DFT results

crystal	symmetry	method	cohesive energy [eV atom⁻¹]	DOS at the Fermi level [per eV per atom]	unrenormalised electronic heat capacity coefficient [mJ/(mol K²)]	calculated density [g/cm3]
cubic TiCoRhZn	F-43m	r2SCAN	4.62	0.22	2.12	8.79